CeNaSeS (space group R3m, #160); r2SCAN+rVV10; saturation magnetisation μ_0M_s 0.11 T
Mn3O2F6 (space group Pc, #7); r2SCAN+U; saturation magnetisation μ_0M_s 1.03 T